DFT results

* Ag$_{2}$TcF$_{6}$ (P4$_{2}$/mnm): HSE06 calculated band gap E$_{g}$ 3.8 eV
* Na3LiBe4Sb4 (P-3m1): HSE06+D3 calculated band gap E$_{g}$ 0.8 eV